DFT results

compound  space group  functional  volume of the unit cell (Z = 2) [Å³]  volume per atom [Å³]
Ba<sub>2</sub>F<sub>2</sub>Se  I4/mmm, No. 139  r²SCAN+rVV10  239.8  23.98